Simulation summary

PBEsol predicts that trigonal Be₂Cd₂SSe₃ (P3m1, no. 156) has a unit cell volume (8 atoms) of 171.0 Å³ and a volume per atom of 21.38 Å³.

LDA predicts that A15 GeNb₃ has a conventional cell volume (8 atoms) of 132.6 Å³ and a volume per atom of 16.58 Å³.

EAM (force field) predicts that orthorhombic intermetallic PtCu (Pmmn, no. 59) has a unit cell volume of 51.57 Å³, a number of atoms in the cell of 4 and a volume per atom of 12.89 Å³.

PBE predicts that TiV2C (I4/mmm) has a volume of the conventional unit cell of 99.44 Å³ and a number of atoms in the cell of 8.

CHGNet 0.3.0 (machine-learned potential) gives orthorhombic scandium gallium antimonide (Sc₂GaSb) (Cmcm, no. 63) a unit cell volume of 366.9 Å³ and a number of formula units Z of 4.

r2SCAN+U predicts that orthorhombic barium strontium iron oxide (Ba₂Sr₂Fe₄O₁₁) (Cmmm, no. 65) has a cell volume of 484.9 Å³ and a number of formula units Z of 2.

r2SCAN predicts that YBeScO4 (Pnma) has a cell volume of 336.6 Å³, a number of formula units Z of 4 and a volume per atom of 12.02 Å³.

r2SCAN+rVV10 predicts that trigonal MgO₆PbTe (P3̄1c, no. 163) has a conventional cell volume (Z = 2) of 216.7 Å³.

r2SCAN gives orthorhombic scandium magnesium carbide (Sc₃MgC₄) (Immm, no. 71) a unit cell volume of 193.9 Å³ and a number of atoms in the cell of 16.

SevenNet-l3i5 (machine-learned potential) gives orthorhombic intermetallic TiWAl₄ (Amm2, no. 38) a unit-cell volume of 184.4 Å³, a number of atoms in the cell of 12 and a volume per atom of 15.37 Å³.

rigid-ion Morse (force field) predicts that orthorhombic strontium tin oxide (SrSnO₃) (Imma, no. 74) has a volume of the unit cell (20 atoms) of 267.7 Å³.

r2SCAN gives orthorhombic ordered In₀.₅Ga₀.₅N (Pna2₁, no. 33) a unit cell volume (16 atoms) of 213.0 Å³ and a volume per atom of 13.31 Å³.

r2SCAN+rVV10 predicts that monoclinic barium tin iodide (Ba₃SnI₂) (C2/m, no. 12) has a conventional cell volume of 1098 Å³, a number of formula units Z of 4 and a volume per atom of 45.77 Å³.

PBEsol+D3(BJ) gives body-centered cubic Ar a volume of the conventional unit cell (2 atoms) of 79.74 Å³ and a volume per atom of 39.87 Å³.

PBE predicts that tetragonal ordered Mg₀.₅Zn₀.₅F₂ (P4̄2₁m, no. 113) has a unit cell volume of 141.2 Å³, a number of atoms in the cell of 12 and a volume per atom of 11.77 Å³.

r2SCAN predicts that CsK2 (Fd-3m) has a volume of the conventional unit cell of 2225 Å³ and a number of atoms in the cell of 24.

r2SCAN gives hexagonal intermetallic Mn₃Fe (P6₃/mmc, no. 194) a conventional cell volume (Z = 2) of 82.00 Å³ and a volume per atom of 10.25 Å³.

HSE06+D3(BJ) gives rhombohedral Hf₃S₂SeTe₃ (R3, no. 146) a conventional cell volume (hexagonal axes, 27 atoms) of 681.2 Å³ and a volume per atom of 25.23 Å³.

HSE06 gives RbNaCdTe2 (I-4m2) a unit cell volume (10 atoms) of 354.9 Å³ and a volume per atom of 35.49 Å³.

r2SCAN+rVV10 gives Zn4MnTe5 (P3m1) a unit-cell volume (20 atoms) of 573.2 Å³ and a volume per atom of 28.66 Å³.

PBE+D3 gives tetragonal uranium ruthenium silicide (URu₂Si₂) (I4/mmm, no. 139) a volume of the unit cell (10 atoms) of 159.9 Å³.

r2SCAN+rVV10 gives monoclinic nickel boride (Ni₂B) (C2/m, no. 12) a conventional cell volume of 104.0 Å³ and a number of atoms in the cell of 12.

PBE gives rhombohedral ordered Sc₀.₅In₀.₅N (R3m, no. 160) a cell volume (hexagonal axes) of 182.7 Å³ and a number of atoms in the cell of 12.

r2SCAN predicts that tetragonal lanthanum scandium silicide (LaScSi) (I4/mmm, no. 139) has a unit-cell volume of 308.4 Å³ and a number of formula units Z of 4.

SevenNet-0+D3(BJ) (machine-learned potential) gives trigonal BiSiTe₃ (P3̄1m, no. 162) a cell volume of 314.5 Å³ and a number of formula units Z of 2.

PET-MAD-S 1.6 (machine-learned potential) predicts that tetragonal HfO₂PbS (P4/mmm, no. 123) has a unit cell volume of 87.13 Å³ and a number of formula units Z of 1.

LDA predicts that CrSnGe (I4mm) has a unit cell volume (Z = 2) of 93.35 Å³ and a volume per atom of 15.56 Å³.

r2SCAN+rVV10 predicts that Sc3AlO (P63/mmc) has a conventional cell volume of 501.3 Å³ and a number of atoms in the cell of 30.

PET-OMAD-S (machine-learned potential) gives AgAl (P63/m) a cell volume of 211.4 Å³ and a number of formula units Z of 6.

r2SCAN+U gives triclinic manganese chromium oxide (Mn₃CrO₈) (P1, no. 1) a unit cell volume of 136.7 Å³, a number of atoms in the cell of 12 and a volume per atom of 11.39 Å³.

r2SCAN gives scheelite F₄LiLu a unit cell volume of 274.3 Å³, a number of formula units Z of 4 and a volume per atom of 11.43 Å³.

r2SCAN+SOC predicts that monoclinic Al₂As₄In₄NSb (Pm, no. 6) has a unit cell volume (Z = 1) of 300.1 Å³.